| crystal | space group | case | theory | result |
|---|---|---|---|---|
| Cmcm La3TaO7(110) on P-3m1 La2O3(0001) | - | - | r²SCAN+rVV10 with HSE06 band edges | VBO (La<sub>3</sub>TaO<sub>7</sub> − La<sub>2</sub>O<sub>3</sub>) 0.367 eV; CBO (La<sub>3</sub>TaO<sub>7</sub> − La<sub>2</sub>O<sub>3</sub>) 0.0204 eV |
| C<sub>15</sub>H<sub>9</sub>N<sub>3</sub>O<sub>2</sub> | P-1 | - | r²SCAN+rVV10 | electron effective mass m* 4.70 m_e |
| HgCdSeS | R3m | - | HSEsol | enthalpy of formation -0.52 eV atom⁻¹ |
| strontium chromium nitride (Sr<sub>8</sub>Cr<sub>3</sub>N<sub>8</sub>) | C2/m | - | DFT (r2SCAN) | mean atoms-in-molecules (AIM) basin volume for Sr 19.3 Å³; mean atoms-in-molecules (AIM) basin volume for Cr 21.1 Å³; mean atoms-in-molecules (AIM) basin volume for N 18.6 Å³ |
| Li (110)/fluorite-type CaF<sub>2</sub> (110) interface | - | - | r²SCAN+rVV10 | equilibrium interface separation d<sub>eq</sub> 2.61 angstrom |
| ZnAs2O4 | P42/mbc | - | DFT (r2SCAN) | Bader partial charge averaged over Zn sites 1.41 e; Bader partial charge averaged over As sites 1.79 e; Bader partial charge averaged over O sites -1.25 e |
| GdLu(PO<sub>4</sub>)<sub>2</sub> | I-4m2 | - | DFT (r2SCAN) | separation of the valence-band edges of the two spin channels 0.01 eV |
| magnesium telluride (MgTe) | P4<sub>2</sub>/mnm | (0 0 1) slab, MgTe-terminated, with MgTe beneath | r²SCAN+rVV10 | surface energy 0.47 J m⁻² |